KYbS2 [R-3m] by r²SCAN → dip position in the reflection spectrum 630 nm, minimum reflectance of the dip 11 %